Computed values

PET-OMAD-S (machine-learned potential) gives a neutral Pb vacancy (next to 3 Se and 3 Te) in Pb8SSe3Te4 (space group R-3m) (32-atom cell, from the pure elements) a defect formation energy of 1.52 eV. rVV10 gives a neutral Pd monovacancy (site 1 of 4) in ZrPd9Sb2 (space group #123) (24-site supercell, all Δμ = 0 relative to the elemental phases) (remark: doubtful: it includes the strain energy of another functional's geometry) a defect formation energy of 1.72 eV. MS1 gives a neutral Al-on-Sb antisite (next to 1 Al and 3 In) in InAl2PSb2 (space group P3m1) (54-atom cell, from the pure elements) (remark: doubtful: it includes the strain energy of another functional's geometry) a defect formation energy of 1.07 eV. DFT-PBEsol gives a neutral Co monovacancy in Co2PtNiAl4 (space group #166) (32-site supercell, all Δμ = 0 relative to the elemental phases) a defect formation energy of 0.34 eV. MACE-MPA-0 (machine-learned potential) predicts that a neutral N monovacancy (site 4 of 4) in Sn3Ge2SiN8 (space group #160) (56-site supercell, all Δμ = 0 relative to the elemental phases) has a defect formation energy of 1.36 eV. DFT-PBEsol gives a neutral Sc monovacancy in scandium monoarsenide (space group #194) (in the scandium-rich limit, using a cell of 32 atoms) a defect formation energy of 5.33 eV. SevenNet-0 (machine-learned potential) predicts that a neutral O interstitial in Ti5Al2C2N (space group R-3m) (40-atom cell, from the pure elements) has a defect formation energy of -2.88 eV. DFT-r2SCAN predicts that a neutral Al vacancy in Ca3Cu2Al7 (space group R-3m) (site 18h at 0.16 0.84 0.26, Al-rich) (remark: ends as Cu on Al's site beside a vacancy of Cu) has a defect formation energy of 1.37 eV. r²SCAN+SOC predicts that neutral antisite Cu on the Sn sublattice in ZrCu2Sn (space group #194) (32-site supercell, all Δμ = 0 relative to the elemental phases) (remark: doubtful: it includes the strain energy of another functional's geometry) has a defect formation energy of 0.44 eV. DFT-r2SCAN gives a neutral Sc vacancy in YScZnAl (space group F-43m) (Sc-rich) (remark: ends as Al on Sc's site beside a vacancy of Al) a defect formation energy of 2.21 eV. DFT-r2SCAN gives a neutral O monovacancy in Sr4Ru4O11 (space group #6) (oxygen-rich environment) a defect formation energy of 1.80 eV. DFT-r2SCAN gives a neutral F monovacancy in calcium difluoride (space group #225) (fluorine-rich environment) a defect formation energy of 7.03 eV. rVV10 predicts that neutral interstitial H in YInSe3 (space group #156) (35-site supercell, all Δμ = 0 relative to the elemental phases) (remark: doubtful) has a defect formation energy of 1.11 eV. DFT-r2SCAN predicts that a neutral Si monovacancy in hexagonal pentatitanium trisilicide (silicon-rich environment) has a defect formation energy of 4.03 eV. DFT (LDA) gives a neutral P monovacancy (site 1 of 2) in ordered GaP0.5As0.5 (space group #26) (32-site supercell, all Δμ = 0 relative to the elemental phases) (remark: doubtful: it includes the strain energy of another functional's geometry) a defect formation energy of 3.22 eV. r²SCAN+D3(BJ) predicts that a neutral Cu-on-As antisite in CuAsSe2 (space group Pnma) (32-atom cell, from the pure elements) has a defect formation energy of 0.24 eV.